formula	space group	system	experiment	theory	remark	result
Cu5S2Cl3	Cm, No. 8	(20-3) surface plane	-	r2SCAN meta-GGA	-	γ_surf 0.3 J m-2
MgZn5S3Se3	Cm, No. 8	Al_Zn defect (site 4 of 5), site fraction 1/15	-	GGA-PBEsol	-	calculated maximum bandgap in the neighbourhood of the Fermi energy 1.780 eV; calculated occupied-unoccupied gap 0.000 eV
rutile GeO2	P42/mnm	Ga on Ge's site next to N on O's site	-	HSE06 hybrid DFT	Ga_Ge–N_O(+4) may not be converged; Ga_Ge–N_O(+3) has rearranged away from the named sites	(+4/+3) thermodynamic transition level above the valence band edge 0.79 eV; (+4/+3) thermodynamic transition level below the conduction band edge 2.95 eV
cubic indium sesquioxide	-	(Va_O–Va_O) defect complex	-	HSE06 hybrid DFT	-	E_bind (Fermi level at the host's own trapped hole's level, positive means attraction) -1.18 eV; E_bind (EF at midgap, positive means attraction) -1.18 eV; E_bind (EF at the CBM, positive means attraction) 0.81 eV; E_bind (neutral defects, positive means attraction) 0.81 eV
barium dititanate (BaTi2O5)	Pnma, No. 62	-	-	r2SCAN meta-GGA	-	Vzz(Ba) 9.88 ×10²¹ V/m²; EFG asymmetry parameter η at the Ba site 0.04; absolute value of eQV_zz/h at the barium nucleus 56.4 MHz; maximum barium nuclear quadrupole resonance (NQR) frequency 28.2 MHz
Nb2Ru3Zn	Cmmm, No. 65	-	-	r2SCAN meta-GGA	-	450 nm reflectance 62 %; 550 nm reflectance 59 %; 633 nm reflectance 57 %; 650 nm reflectance 57 %
Cu4SnP10	R3m, No. 160	n-type conduction	-	HSE06 + SOC	-	thermopower S with 1e+18 carriers/cm³ at 600 K -482 μV/K; thermopower S with 1e+19 carriers/cm³ at 600 K -299 μV/K; thermopower S with 1e+20 carriers/cm³ at 600 K -159 μV/K; thermopower S with 1e+21 carriers/cm³ at 600 K -65 μV/K
monoclinic Ga2S3	Cc	N on S's site, site 4a at 0.36 0.41 0.12, in the growth that favours it most	-	r2SCAN with HSE06 band edges	-	formation energy in the +3 charge state with the Fermi level at the valence band maximum 2.02 eV
BaCa2S3	P-3m1, No. 164	n-type conduction	-	HSE06 + SOC	-	thermopower S with 1e+18 carriers/cm³ at 300 K -502 μV/K; thermopower S with 1e+19 carriers/cm³ at 300 K -306 μV/K; thermopower S with 1e+20 carriers/cm³ at 300 K -129 μV/K; thermopower S with 1e+21 carriers/cm³ at 300 K -32 μV/K
CaS (100) with an Au (100) overlayer	-	-	-	r2SCAN+rVV10	this method failed a lab check: work of separation	ideal work of separation 0.945 J m-2
CoIn2TeO8	Cmmm	at 600 K	-	r2SCAN+U	-	median mean free path of heat carriers 8.4 nm; median group velocity of heat-carrying phonons 3.5 km s⁻¹; τ_median of heat-conducting phonons 2.2 ps
BaCdAsF	P4/nmm, No. 129	-	-	GGA-PBEsol	without LO-TO splitting	highest phonon wavenumber at q = 0 (without LO–TO splitting) 250 cm⁻¹
MgTi4Se8	R-3m, No. 166	-	-	HSE06 hybrid DFT	-	calculated smallest direct gap 0.16 eV
Ta2WMo6	C2/m, No. 12	-	-	r2SCAN meta-GGA	-	elastic stiffness C11 391 GPa; elastic stiffness C12 189 GPa; elastic stiffness C13 204 GPa; elastic stiffness C22 413 GPa; elastic stiffness C23 192 GPa; elastic stiffness C33 396 GPa
In2SnMoO8	Cmmm	-	-	HSE06 hybrid DFT	-	electronic contribution to the dielectric constant 4.88; refractive index 2.21; Δn 0.298; optical reflectivity at photon energies below Eg 0.142; optical polarizability 19.9 Å³ per formula unit
Cd4Se3S	Pmn21	Cd vacancy, site 2a at 0 0.16 0, in the growth that favours it most	-	r2SCAN+rVV10 with HSE06 band edges	further charges may be stable	formation energy in the +4 charge state with the Fermi level at the valence band maximum 2.21 eV; formation energy in the +3 charge state with the Fermi level at the valence band maximum 1.65 eV; formation energy in the +2 charge state with the Fermi level at the valence band maximum 1.39 eV; formation energy in the +1 charge state with the Fermi level at the valence band maximum 2.53 eV; formation energy in the 0 charge state with the Fermi level at the valence band maximum 2.30 eV; formation energy in the -1 charge state with the Fermi level at the valence band maximum 2.69 eV
Ca5Sb3F	I4/mcm, No. 140	-	-	r2SCAN + SOC	The undoped crystal's own electrons and holes change the coefficient by 10 μV/K or more up to 10¹⁹ per cm³ at 900 K, and the second set's often at heavier doping and lower temperature too. Those values hang on the gap, and on giving electrons and holes the same relaxation time. r2SCAN usually makes a gap too narrow. HSE06 gives these bands a gap of 0.81 eV	undoped Seebeck coefficient at 600 K 130 μV/K; undoped Seebeck coefficient at 900 K 75 μV/K
Ba2PCl	R-3m, No. 166	-	density = 4.01 g/cm³ (anti-α-NaFeO2 type)	r2SCAN+rVV10	-	shear elastic modulus 18.4 GPa; Young's modulus 46.4 GPa; Poisson's ratio ν 0.26; mass density 4.07 g/cm^3; bulk modulus of elasticity 31.2 GPa; universal anisotropy index (5G_V/GR + KV/KR − 6) 0.77
Ca2Ni6Cu3Ag	Imm2, No. 44	-1.5% uniaxial strain parallel to [001]	-	SOGGA	-	average volume per atom 14 A^3/atom
Pd2PtP	Pnma, No. 62	-	-	r2SCAN meta-GGA	-	Fermi-level density of states 0.37 per eV per atom
ScTi	P-6m2, No. 187	m/n superlattice, m = 3, n = 3	-	HSE06 hybrid DFT	-	DOS near EF (about ±0.4 eV) 0.612 states/eV per atom; electron spin polarization in an energy window around EF -11.48 %; largest local magnetic moment (spin contribution) 0.601 Bohr magnetons
ThRuH3	Cmcm, No. 63	-	-	r2SCAN meta-GGA	-	average Th Bader charge 2.07 e; average Ru Bader charge -0.60 e; average H Bader charge -0.49 e
Pt3InB	R-3m, No. 166	-	-	r2SCAN meta-GGA	-	real permittivity ε′ at 633 nm -1.2; absorptive part ε2 of the complex permittivity for 633 nm light 16
Au3P11	Cm, No. 8	-	-	r2SCAN meta-GGA	-	ratio of bulk modulus to shear modulus 1.61; vl 4.75 km s⁻¹; shear sound velocity 2.77 km s⁻¹; average sound velocity 3.07 km s⁻¹; Debye temperature (ΘD) 338 K; minimum lattice thermal conductivity 0.78 W/(m·K)